ordered Hf₀.₅Zr₀.₅O₂ [P2/c, #13] by r²SCAN → unit cell volume 169.2 Å³, number of atoms in the cell 12